When CuHgTe₂ [I4̄2d, #122] is calculated with the RPA on a second structure type (on r2SCAN's orbitals), the relative energy of the α-NaFeO2-type form by the RPA is 58 meV per atom and the absolute RPA energy difference from the α-NaFeO2-type form is 58 meV per atom.